{"formula": "Hf10TlGa3C6Bi(0001) slab", "sg": "P3m1, No. 156", "xc": "r²SCAN", "surface energy γ [J/m^2]": 0.10}
{"formula": "LuMgAu2Sn2", "sg": "P-4m2", "case": "(211) surface", "xc": "r²SCAN", "surface energy γ [J/m^2]": 1.18}